First-principles data

| Formula | Symmetry | Method | Remark | Result |
|---|---|---|---|---|
| Na<sub>2</sub>MgAs<sub>2</sub> | P4/mbm, tetragonal | r2SCAN+rVV10 | - | conventional cell volume 221.5 Å³; number of atoms in the cell 10; volume per atom 22.15 Å³ |
| Sc<sub>4</sub>Y<sub>4</sub>As<sub>4</sub>BiSb<sub>3</sub> | R3m, rhombohedral | DFT (PBEsol) | - | conventional cell volume (hexagonal axes) 1162 Å³; number of formula units Z 3; volume per atom 24.20 Å³ |
| SrFeRhAs<sub>2</sub> | I-4m2, tetragonal | r2SCAN meta-GGA | - | conventional cell volume (Z = 2) 198.6 Å³ |
| BaAuAl<sub>2</sub>Ge | I4mm, tetragonal | r2SCAN+D3(BJ) | - | conventional cell volume (10 atoms) 220.0 Å³ |
| HgI | I4/mmm, tetragonal | PBEsol+D3(BJ) | doubtful: it relaxed to a cell whose proportions differ from the given one's by over 8% | conventional cell volume (8 atoms) 252.9 Å³ |
| ZnPb<sub>4</sub>S<sub>2</sub>Te<sub>3</sub> | R3m, rhombohedral | DFT-LDA | - | conventional cell volume (hexagonal axes, 30 atoms) 1042 Å³ |
| CoNi<sub>3</sub>Si<sub>8</sub> | P4/mmm, tetragonal | DFT-LDA | - | conventional cell volume 151.3 Å³; number of atoms in the cell 12 |
| Tl<sub>2</sub>PdClBr<sub>3</sub> | Amm2, orthorhombic | r2SCAN meta-GGA | - | conventional cell volume (Z = 2) 472.8 Å³; volume per atom 33.77 Å³ |
| CdZnTe<sub>2</sub> | P3m1, trigonal | PET-OMAD-S (machine-learned potential) | - | conventional cell volume 124.3 Å³; number of formula units Z 1 |
| BaNbO<sub>2</sub>N | P4mm, tetragonal | DFT (PBEsol) | - | conventional cell volume 70.90 Å³; number of formula units Z 1; volume per atom 14.18 Å³ |
| InGaTe3 | Cc | r2SCAN meta-GGA | - | conventional cell volume (20 atoms) 693.2 Å³ |
| YWC<sub>2</sub> | Pnma, orthorhombic | r2SCAN meta-GGA | - | conventional cell volume (16 atoms) 208.3 Å³ |